Computed values

formula & space group & functional & result \\
\hline
HoCo6Ge6 & P6/mmm & r2SCAN meta-GGA & imaginary part of the interband dielectric function at 3 eV 14; imaginary part of the interband dielectric function at 5 eV 14 \\
La6AgAl & I4/mmm & r2SCAN meta-GGA & imaginary part of the interband dielectric function at 0.5 eV 73; imaginary part of the interband dielectric function at 0.75 eV 71; imaginary part of the interband dielectric function at 1 eV 53; imaginary part of the interband dielectric function at 1.25 eV 48; imaginary part of the interband dielectric function at 1.5 eV 35; imaginary part of the interband dielectric function at 2 eV 25 \\
Pb$_{2}$K$_{5}$S$_{5}$ & C2/m, No. 12 & r2SCAN+rVV10 & imaginary part of the interband dielectric function at 0.5 eV 0.00; imaginary part of the interband dielectric function at 0.75 eV 0.02; imaginary part of the interband dielectric function at 1 eV 4.3; imaginary part of the interband dielectric function at 1.25 eV 8.8; imaginary part of the interband dielectric function at 1.5 eV 0.68; imaginary part of the interband dielectric function at 2 eV 2.2 \\
Ag$_{5}$AsSe$_{6}$ & C2/m, No. 12 & r2SCAN meta-GGA & imaginary part of the interband dielectric function at 0.5 eV 93; imaginary part of the interband dielectric function at 0.75 eV 55; imaginary part of the interband dielectric function at 1 eV 27; imaginary part of the interband dielectric function at 1.25 eV 14; imaginary part of the interband dielectric function at 1.5 eV 7.9; imaginary part of the interband dielectric function at 2 eV 4.4 \\
LaAg3Ga2 & C2/m & r2SCAN meta-GGA & imaginary part of the interband dielectric function at 3 eV 8.2; imaginary part of the interband dielectric function at 5 eV 7.7 \\
Ir$_{8}$Ni & I4/mmm, No. 139 & r2SCAN meta-GGA & imaginary part of the interband dielectric function at 3 eV 19; imaginary part of the interband dielectric function at 5 eV 6.4 \\
Ba4Ge5Si2 & P2/m & r2SCAN meta-GGA & imaginary part of the interband dielectric function at 0.5 eV 33; imaginary part of the interband dielectric function at 0.75 eV 35; imaginary part of the interband dielectric function at 1 eV 29; imaginary part of the interband dielectric function at 1.25 eV 21; imaginary part of the interband dielectric function at 1.5 eV 18; imaginary part of the interband dielectric function at 2 eV 15 \\
Y$_{4}$CNS$_{2}$ & P2/m, No. 10 & r2SCAN meta-GGA & imaginary part of the interband dielectric function at 0.5 eV 1.2; imaginary part of the interband dielectric function at 0.75 eV 0.32; imaginary part of the interband dielectric function at 1 eV 0.15; imaginary part of the interband dielectric function at 1.25 eV 0.14; imaginary part of the interband dielectric function at 1.5 eV 0.35; imaginary part of the interband dielectric function at 2 eV 2.7 \\
La$_{6}$CN$_{2}$F$_{3}$ & C2/m, No. 12 & r2SCAN meta-GGA & imaginary part of the interband dielectric function at 3 eV 3.2; imaginary part of the interband dielectric function at 5 eV 5.9 \\
Ni$_{3}$Y$_{4}$C$_{5}$ & C2/m, No. 12 & r2SCAN meta-GGA & imaginary part of the interband dielectric function at 0.5 eV 39; imaginary part of the interband dielectric function at 0.75 eV 41; imaginary part of the interband dielectric function at 1 eV 25; imaginary part of the interband dielectric function at 1.25 eV 18; imaginary part of the interband dielectric function at 1.5 eV 17; imaginary part of the interband dielectric function at 2 eV 9.7 \\
AlMgCa$_{2}$ & P4/mmm, No. 123 & r2SCAN meta-GGA & imaginary part of the interband dielectric function at 0.5 eV 117; imaginary part of the interband dielectric function at 0.75 eV 38; imaginary part of the interband dielectric function at 1 eV 11; imaginary part of the interband dielectric function at 1.25 eV 6.5; imaginary part of the interband dielectric function at 1.5 eV 9.0; imaginary part of the interband dielectric function at 2 eV 17 \\
BaRhGa & P213 & r2SCAN meta-GGA & imaginary part of the interband dielectric function at 0.5 eV 85; imaginary part of the interband dielectric function at 0.75 eV 26; imaginary part of the interband dielectric function at 1 eV 19; imaginary part of the interband dielectric function at 1.25 eV 20; imaginary part of the interband dielectric function at 1.5 eV 19; imaginary part of the interband dielectric function at 2 eV 19 \\
Al$_{2}$Ru$_{3}$Sc & Cmmm, No. 65 & r2SCAN meta-GGA & imaginary part of the interband dielectric function at 3 eV 12; imaginary part of the interband dielectric function at 5 eV 11 \\
Ni$_{6}$MgSi$_{4}$ & P-6m2, No. 187 & r2SCAN meta-GGA & imaginary part of the interband dielectric function at 3 eV 11; imaginary part of the interband dielectric function at 5 eV 9.2 \\
Mg$_{23}$La$_{6}$Se & Fm-3m, No. 225 & r2SCAN meta-GGA & imaginary part of the interband dielectric function at 0.5 eV 59; imaginary part of the interband dielectric function at 0.75 eV 72; imaginary part of the interband dielectric function at 1 eV 55; imaginary part of the interband dielectric function at 1.25 eV 40; imaginary part of the interband dielectric function at 1.5 eV 35; imaginary part of the interband dielectric function at 2 eV 18 \\
ZnMn$_{2}$Cr & Fm-3m, No. 225 & r2SCAN meta-GGA & imaginary part of the interband dielectric function at 3 eV 14; imaginary part of the interband dielectric function at 5 eV 7.5 \\
Ti$_{3}$Sc$_{5}$N$_{8}$ & R-3m, No. 166 & r2SCAN meta-GGA & imaginary part of the interband dielectric function at 3 eV 4.2; imaginary part of the interband dielectric function at 5 eV 6.9 \\
AlCuZr$_{2}$ & P4/mmm, No. 123 & r2SCAN meta-GGA & imaginary part of the interband dielectric function at 3 eV 14; imaginary part of the interband dielectric function at 5 eV 8.9 \\
Zn$_{2}$AuMgY$_{4}$ & R-3m, No. 166 & r2SCAN meta-GGA & imaginary part of the interband dielectric function at 0.5 eV 60; imaginary part of the interband dielectric function at 0.75 eV 29; imaginary part of the interband dielectric function at 1 eV 21; imaginary part of the interband dielectric function at 1.25 eV 19; imaginary part of the interband dielectric function at 1.5 eV 18; imaginary part of the interband dielectric function at 2 eV 17 \\
Sr2ScPt4Zn3 & P-4m2 & r2SCAN meta-GGA & imaginary part of the interband dielectric function at 0.5 eV 52; imaginary part of the interband dielectric function at 0.75 eV 36; imaginary part of the interband dielectric function at 1 eV 27; imaginary part of the interband dielectric function at 1.25 eV 30; imaginary part of the interband dielectric function at 1.5 eV 28; imaginary part of the interband dielectric function at 2 eV 14 \\
Ga$_{10}$PtCa$_{2}$ & I4/mmm, No. 139 & r2SCAN meta-GGA & imaginary part of the interband dielectric function at 3 eV 19; imaginary part of the interband dielectric function at 5 eV 6.2 \\
Zn$_{2}$Cu$_{5}$Rh & Pbam, No. 55 & r2SCAN meta-GGA & imaginary part of the interband dielectric function at 3 eV 9.2; imaginary part of the interband dielectric function at 5 eV 7.0 \\
Zr6PTe2 & P-62m & r2SCAN meta-GGA & imaginary part of the interband dielectric function at 3 eV 14; imaginary part of the interband dielectric function at 5 eV 9.9 \\
Rh$_{2}$NiTa$_{2}$ & Cmc2$_{1}$, No. 36 & r2SCAN meta-GGA & imaginary part of the interband dielectric function at 0.5 eV 71; imaginary part of the interband dielectric function at 0.75 eV 52; imaginary part of the interband dielectric function at 1 eV 26; imaginary part of the interband dielectric function at 1.25 eV 18; imaginary part of the interband dielectric function at 1.5 eV 18; imaginary part of the interband dielectric function at 2 eV 18 \\